First-principles data

Within DFT-r2SCAN, orthorhombic BCsS2 (space group Immm) is found to have a total magnetic moment of 0.00 μB per formula unit. Within WC, rhombohedral Cu2NiPd (space group R-3m) is found to have a total magnetic moment of 0.00 μB per formula unit. Within DFT-r2SCAN, cubic sodium tetrathiovanadate (space group I-43m) is found to have a total magnetic moment of 0.00 μB per formula unit. Within r2SCAN+U+rVV10, Ga2TiO4Se (space group C2/m) is found to have a total magnetic moment of 0.00 μB per formula unit. Within DFT-r2SCAN, ZnGa2TiO6 (space group P1) is found to have a total magnetic moment of 0.00 μB per formula unit. Within DFT-r2SCAN, orthorhombic B2Be2V2Zr (space group Cmmm) is found to have a total magnetic moment of 0.00 μB per formula unit. tetragonal FeMnNi6 (space group P4/mmm) was studied in DFT (LDA), where its total magnetic moment equals 9.86 μB per formula unit. Within DFT-PBE, rhombohedral FeNi3 (space group R-3m) is found to have a total magnetic moment of 4.45 μB per formula unit. Within DFT-r2SCAN, tetragonal In2La2Sr (space group P4/mbm) is found to have a total magnetic moment of 1.05 μB per formula unit. half-Heusler PdSbSc was studied in optB86b-vdW, where its total magnetic moment equals 0.00 μB per formula unit. Within LAK, monoclinic Al4W (space group Cm) is found to have a total magnetic moment of 0.00 μB per formula unit. Within HSE03, hexagonal HfMn5O6 (space group P-6) (remark: not the ground state) is found to have a total magnetic moment of 23.17 μB per formula unit. monetite (DCPA) (space group P1) was studied in DFT-r2SCAN, where its total magnetic moment equals 0.00 μB per formula unit. Within DFT-r2SCAN, monoclinic Hf11NiO24 (space group P2) is found to have a total magnetic moment of 0.00 μB per formula unit. Within HSEsol, tetragonal Be7MgSb16Sn8 (space group I-4) is found to have a total magnetic moment of 0.00 μB per formula unit. Within rev-vdW-DF2, monoclinic manganous iodide (space group C2/m) is found to have a total magnetic moment of 0.00 μB per formula unit. Within DFT-r2SCAN, Hf3(BO3)4 (space group I-43d) is found to have a total magnetic moment of 0.00 μB per formula unit. Within DFT-PBEsol, cubic SrTl3 (space group Pm-3m) is found to have a total magnetic moment of 0.00 μB per formula unit. WCo3 (space group Pm-3m) was studied in DFT-PBEsol, where its total magnetic moment equals 0.56 μB per formula unit. Within r2SCAN+rVV10, antiperovskite Yb3SnO (space group Pm-3m) is found to have a total magnetic moment of 0.00 μB per formula unit. Au2SnO3 (space group P212121) was studied in DFT-HSE06, where its total magnetic moment equals 0.00 μB per formula unit. MnAu6Cd (space group C2/m) was studied in MS1 (remark: another spin order may be lower), where its total magnetic moment equals 4.40 μB per formula unit. Within PBE+U, tetragonal Ba2Ge2MnO8 (space group P4bm) (remark: another spin order may be lower) is found to have a total magnetic moment of 3.00 μB per formula unit. Within DFT-PBEsol, orthorhombic Ni4Pd3 (space group Immm) (remark: another spin order may be lower) is found to have a total magnetic moment of 3.90 μB per formula unit.